r²SCAN gives Ta5Ge3 (I4/mcm, tetragonal) (for T = 300 K) a cubic anharmonic force as a percentage of the harmonic force at classical thermal displacements of 11, a four-phonon share of heat-carrying phonon scattering in per cent of 4 and a coherence contribution to lattice thermal conductivity in percent of 2.

r²SCAN gives BiInPt6 (P4/mmm, tetragonal) an EFG Vzz (In) of -0.61 ×10²¹ V/m², an EFG asymmetry parameter η at the In site of 0.00, an absolute value of the nuclear quadrupole coupling constant of indium of 11.3 MHz, an In NQR frequency ν_NQR (highest line) of 1.88 MHz, an EFG Vzz (Bi) of 5.26 ×10²¹ V/m² and an EFG asymmetry parameter η at the Bi site of 0.00.

r²SCAN gives Hf2CoCuGe2 (P3m1) a shear modulus of elasticity of 90.6 GPa, an elastic modulus of 227 GPa, a transverse contraction ratio of 0.26, a density of 11 g/cm^3, a bulk modulus of 154 GPa and an elastic anisotropy index Aᵁ of 0.11.

r2SCAN+rVV10 predicts that Y7Te2 (Pnma, orthorhombic) has a K0 of 51 GPa.

r²SCAN predicts that V11Fe6B2 (Cmmm) has a heat of formation of -0.24 eV/atom.

PET-OMAD-S (machine-learned potential) gives InAlN2 (Pmc21) a cell volume per atom of 12.8 Å³ per atom.

r²SCAN predicts that a CaP(11-20) slab (P-62m, hexagonal) (terminated by Ca over 2 Ca and 6 P and, on the other side, terminated by 2 Ca over Ca and 6 P) (remark: The ionisation energy lies outside the usual range, so it may be wrong) has a mean surface excess energy per unit area of 0.83 J m⁻² and an isotropic part of the mean tensile surface stress of 0.2 N/m.

HSE06 + SOC predicts that the In0.625Al0.375P/In0.25Ga0.75As0.9375P0.0625 heterojunction, strained to In0.625Al0.375P (001) has a valence band offset ΔEv (positive if lower in In0.25Ga0.75As0.9375P0.0625) of -0.657 eV and a calculated energy gap of In0.25Ga0.75As0.9375P0.0625 of 0.967 eV.